Simulation summary

TaBe$_{3}$BO$_{7}$ (space group R3m, No. 160) / HSE06 / calculated direct gap E$_{g}$^dir: 5.36 eV
zinc-blende GaAs (space group F$\bar{4}$3m, No. 216) / PBEsol / bulk modulus K: 70 GPa; vs measured: bulk modulus = 75.5 GPa (zincblende, 300 K)
MgCdZn4O6 (space group P3m1), +1.5% uniaxial strain along [1-100], other dimensions held / MACE-MPA-0 (machine-learned potential) / energy relative to the unstrained structure: 1.457 meV per atom / applied uniaxial stress (σ > 0 for tension): 2.365 GPa
β-CuPd / PBEsol / λ$_{ep}$: 0.120 / electron mean free path at 300 K: 27.55 nm
beta-Ge$_{3}$N$_{4}$ (space group P6$_{3}$/m, No. 176), initialized in the P63 phase / SevenNet-0 (machine-learned potential) / relative energy vs. the P63/m polymorph: 0.00 meV per atom
TlAgOF2 (space group Cmcm) / HSE06 / calculated direct gap E$_{g}$^dir: 0.80 eV
NaAs$_{4}$O$_{6}$Br (space group C2/m, No. 12) / r²SCAN+rVV10 / lowest optical phonon frequency at Γ: 29 cm⁻¹ / highest zone-centre phonon wavenumber with the longitudinal-optical (LO) correction: 807 cm⁻¹ / smallest eigenvalue of the total (electronic + ionic) static dielectric tensor: 9.58
ThU2Sb2N3 (space group P4/nmm) / r2SCAN (remark: the magnetic order is undecided) / magnetization M: 0.36 Bohr magnetons per atom